## monoclinic zirconium oxide, fluorine in an interstitial position adjacent to a carbon dopant on an oxygen site
r2SCAN results
remark: C_O–F_i(-1) can rearrange into a lower defect; the host may rearrange around C_O–F_i(-1); C_O–F_i can rearrange into a lower defect
metastable transition level ε(-/2-) measured from the VBM: 3.55 eV

## alpha-quartz silicon(IV) oxide, arsenic dopant on a silicon site adjacent to an arsenic dopant on a silicon site
r2SCAN results
remark: the host may rearrange around As_Si–As_Si(0)
metastable transition level ε(+/0) measured from the VBM: 1.85 eV
metastable transition level ε(0/-) measured from the VBM: 4.46 eV